Calculated properties

(100) tetragonal In2GaAs2Sb surface (#119), t_film = 6.4 Å | r²SCAN | mean distance to the closest neighbouring atom 2.595 angstrom | film thickness measured between the outermost atomic centers 5.184 angstrom | shortest interatomic distance d_min 2.456 angstrom
AuS2Cl (C2221) | LDA (remark: doubtful: it relaxed to a cell whose proportions differ from the given one's by over 8%) | lowest zone-center optical phonon frequency (negative if imaginary) 44.45 cm^-1
c-boron arsenide, vacancy–vacancy complex (v_As–v_B) | HSE (remark: v_As–v_B can rearrange into a lower defect; v_As(0) can rearrange into a lower defect) | association energy for neutral defects (positive = bound) 2.59 eV
monoclinic Gd5O4(TeO3)2I3 (#12) | r²SCAN | m_h* (∥ a) 1.2 m_e | hole effective mass along the b axis 4.5 m_e | hole effective mass perpendicular to the ab plane 41 m_e
cubic MgNbRuIr (#216) | r²SCAN | shear modulus of elasticity 117 GPa | E-modulus 299 GPa | Poisson's ratio 0.27 | mass density 11.2 g/cm3 | B 221 GPa | A^U 0.00
laitakarite (Bi4Se3), Si atom occupying a Bi lattice site (3-fold site), 1/16 substitution | LDA | computed gap between the highest occupied and lowest unoccupied levels 0.000 eV
hexagonal BaRh2Mg3 (#191) | GGA-PBEsol | bulk modulus B 62 GPa
orthorhombic Ba4P (#43) | r2SCAN+rVV10 | ΔE_f -0.6 eV atom⁻¹
cubic Laves phase GdIr2 | r²SCAN | bandgap calculated with spin–orbit coupling (SOC) 0.00 eV
rhombohedral Na3PuBr6 (#146) | r2SCAN+rVV10 | Pu local moment 4.80 μ_B
monoclinic KNaTiO3 (#15), temp. 300 K | r²SCAN | lattice thermal conductivity κ_L 4.1 W/mK | phonon thermal conductivity of the isotopically pure crystal 4.1 W/mK | lattice thermal conductivity including grain-boundary scattering (100 nm grains) 3.4 W/mK | lattice thermal diffusivity α_L 1.7 mm²/s | isochoric heat capacity Cv 2.33 MJ/(m³ K) | anharmonic phonon linewidth as a percentage of phonon frequency (weighted by heat capacity) 3.1
cubic ThPt4Ge12 (#204) | r²SCAN | CIE 1976 lightness 77 | CIE a* 1 | b* value -5 | metric chroma C*_ab 5